Computed values

[WC] Na3TeF [Pm-3m]: volume of the conventional unit cell = 102.6 Å³, number of formula units Z = 1
[DFT-LDA] L12 FePd3: volume of the conventional unit cell = 54.36 Å³, number of formula units Z = 1, volume per atom = 13.59 Å³
[r²SCAN] Ca4ZnO5 [I4]: unit cell volume = 260.0 Å³, number of formula units Z = 2, volume per atom = 13.00 Å³
[HISS] RuCo2Ni2RhAl6 [Pmm2] (remark: doubtful): unit cell volume = 146.5 Å³, number of atoms in the cell = 12
[HSE12] Nb2AlC [R3m]: volume of the unit cell (hexagonal axes) = 171.9 Å³, number of atoms in the cell = 12
[PBE+U] NaFeNbO4 [P4322]: volume of the conventional unit cell = 359.2 Å³, number of formula units Z = 4
[r²SCAN] NaW2O6 [Fm-3m]: unit cell volume (Z = 4) = 450.4 Å³
[SevenNet-l3i5 (machine-learned potential)] NbCrC [P3m1]: volume of the conventional unit cell = 36.85 Å³, number of atoms in the cell = 3
[r2SCAN+SOC] Cs2CaF4 [I4/mmm]: unit-cell volume = 299.7 Å³, number of atoms in the cell = 14
[optB86b-vdW] Cu3Zn [P-6m2]: unit cell volume = 48.90 Å³, number of atoms in the cell = 4
[r²SCAN] Ta3MoIr8Co4 [Cm]: unit-cell volume = 442.1 Å³, number of atoms in the cell = 32
[GGA-PBEsol] Ti3W3Ir2 [Pmm2]: volume of the conventional unit cell = 121.4 Å³, number of formula units Z = 1